DFT results

film of rhombohedral nickel subsulfide (10-11) on cubic tantalum nitride (100); r2SCAN+rVV10; ideal work of separation: 1.81 J m⁻²; shortest interatomic distance across the interface: 1.96 Å; work function difference (Ni3S2 minus TaN): 1.64 eV
film of post-perovskite CaPtO3 (110) on fluorite calcium fluoride (110); r2SCAN+rVV10; ideal work of separation: 1.24 J m⁻²; shortest interatomic distance across the interface: 2.09 Å; interfacial dipole energy: 1.02 eV
film of cubic calcium sulfide (100) on monoclinic Gd3BiO3 (100); r2SCAN+rVV10; ideal work of separation: 0.79 J m⁻²; shortest interatomic distance across the interface: 2.36 Å; interfacial dipole energy: -0.46 eV
film of L10 NbIr (100) on D03 LaMg3 (100); r2SCAN+rVV10; ideal work of separation: 3.82 J m⁻²; shortest interatomic distance across the interface: 2.64 Å; work function difference (NbIr minus LaMg3): 1.27 eV
film of fcc silver (110) on orthorhombic Ca3AsN (100); r2SCAN+rVV10 (remark: this method failed a lab check: work of separation); ideal work of separation: 1.37 J m⁻²
film of orthorhombic molybdenum trioxide (100) on rhombohedral KPrO2 (0001), coincidence cell 2; r2SCAN+rVV10; ideal work of separation: 0.723 J m⁻²; shortest interatomic distance across the interface: 2.66 Å; interfacial dipole energy: 5.05 eV
film of rhombohedral Bi2Te2Se (0001) on hexagonal sodium arsenide (0001); r2SCAN+rVV10; ideal work of separation: 0.440 J m⁻²; shortest interatomic distance across the interface: 3.20 Å; interfacial dipole energy: 1.62 eV
film of tetragonal ditungsten boride (001) on hexagonal Zr5Al3C (10-10); r2SCAN+rVV10; ideal work of separation: 4.52 J m⁻²; shortest interatomic distance across the interface: 2.59 Å; work function difference (W2B minus Zr5Al3C): 0.453 eV
R-3m B6O(01-12) on Pmc21 InGaN2(010) [wurtzite (10-10)]; r2SCAN+rVV10; ideal work of separation: 3.11 J m⁻²; shortest interatomic distance across the interface: 1.46 Å; interfacial dipole energy: 0.64 eV
film of orthorhombic lanthanum yttrium oxide (100) on α-Ge3N4 (10-10); r2SCAN+rVV10; ideal work of separation: 2.27 J m⁻²; shortest interatomic distance across the interface: 1.75 Å; interfacial dipole energy: -1.24 eV
film of AlB2-type yttrium disilicide (10-10) on cubic titanium nitride (100); r2SCAN+rVV10; ideal work of separation: 1.21 J m⁻²; shortest interatomic distance across the interface: 1.90 Å; work function difference (YSi2 minus TiN): 1.74 eV
film of hexagonal neodymium (0001) on fcc platinum (111); r2SCAN+rVV10; ideal work of separation: 4.61 J m⁻²; shortest interatomic distance across the interface: 2.65 Å; work function difference (Nd minus Pt): -2.50 eV
I41/amd MoB(001) on P42/mnm MgTa2O6(100); r2SCAN+rVV10 (remark: this method failed a lab check: work of separation); ideal work of separation: 1.27 J m⁻²
I4/mmm In(101) on Fm-3m CeO2(111); r2SCAN+rVV10 (remark: this method failed a lab check: work of separation); ideal work of separation: 0.88 J m⁻²
Im-3m Ta(110) on F-43m CuBr(110); r2SCAN+rVV10 (remark: this method failed a lab check: work of separation); ideal work of separation: 2.54 J m⁻²
film of CaFe2O4-type strontium indate (100) on hexagonal InGaO3 (0001); r2SCAN+rVV10; ideal work of separation: 2.23 J m⁻²; shortest interatomic distance across the interface: 1.82 Å; interfacial dipole energy: -2.92 eV
Fm-3m ScAs(100) on Pnma Sb2S3(100); r2SCAN+rVV10 (remark: this method failed a lab check: work of separation); ideal work of separation: 0.49 J m⁻²
film of cubic cesium bromide (110) on cubic indium phosphide (110); r2SCAN+rVV10; ideal work of separation: 0.383 J m⁻²; shortest interatomic distance across the interface: 3.25 Å; interfacial dipole energy: -1.67 eV
film of orthorhombic silicon disulfide (010) on stannite Cu2CdGeTe4 (001); r2SCAN+rVV10; ideal work of separation: 0.19 J m⁻²; shortest interatomic distance across the interface: 2.42 Å; interfacial dipole energy: -0.45 eV
film of trigonal silver subfluoride (10-10) on L12 NbRh3 (110); r2SCAN+rVV10; ideal work of separation: 2.77 J m⁻²; shortest interatomic distance across the interface: 2.01 Å; work function difference (Ag2F minus NbRh3): 1.03 eV
R-3c Al2O3(0001) on P-3m1 SrMg2N2(0001); r2SCAN+rVV10; ideal work of separation: 2.24 J m⁻²; shortest interatomic distance across the interface: 1.84 Å; interfacial dipole energy: -0.813 eV
film of tetragonal tin monoxide (001) on monoclinic hafnium triselenide (001); r2SCAN+rVV10; ideal work of separation: 0.248 J m⁻²; shortest interatomic distance across the interface: 3.92 Å; interfacial dipole energy: -0.299 eV
ruthenium (0001) deposited on α-MoB-type tungsten monoboride (110); r2SCAN+rVV10 (remark: this method failed its lab check); ideal work of separation: 4.53 J m⁻²; work of adhesion (lesser of the work of separation and twice the metal surface energy): 4.53 J m⁻²; Young–Dupré contact angle: 67 degrees
film of tetragonal silver indium sulfide (101) on cubic gallium antimonide (110); r2SCAN+rVV10; ideal work of separation: 0.692 J m⁻²; shortest interatomic distance across the interface: 2.37 Å; interfacial dipole energy: 0.690 eV